Computed values

TM gives moganite (SiO₂) (space group C2/c) (+1.5% isotropic strain within the (100) plane) a calculated band gap of 5.8 eV. Experiment gives unstrained SiO2 (quartz, P3121) a band gap of 9.0 eV (approximate). HSE06 hybrid DFT predicts that tetragonal Mg₂K₃H₇ (space group I4/mmm) has a calculated band gap of 4.5 eV. HSE06 hybrid DFT gives monoclinic C₁₃H₉NO₂ (space group P2₁) a calculated band gap of 3.1 eV. r²SCAN+SOC gives tetragonal Ga₄TiHf₃Sb₄ (space group I4mm) a calculated band gap of 0.0 eV. evGW@r²SCAN predicts that monoclinic C₂BiO₃ (space group C2/m) has a calculated band gap of 4.7 eV. HSE06 hybrid DFT gives monoclinic Pu₂InF₈ (space group Cm) a calculated band gap of 0.3 eV. GW (G₀W₀@HSE06) gives trigonal PbGaIO₆ (space group P312) a calculated band gap of 4.5 eV. MN15 gives Sr2Cu2MgO2Se2 (space group I4/mmm) a calculated band gap of 4.1 eV. WC predicts that trigonal Ca₂SrBaO₂S₂ (space group P3m1) has a calculated band gap of 3.1 eV. HSE06 hybrid DFT predicts that zircon-type VBiO₄ (ε_[001] = +2.25%, uniaxial) has a calculated band gap of 3.8 eV. sX-LDA predicts that YPd5Sb (space group P4/mmm) has a calculated band gap of 0.0 eV. r2SCAN meta-GGA predicts that CuRuF6 (space group P-1) has a calculated band gap of 0.3 eV.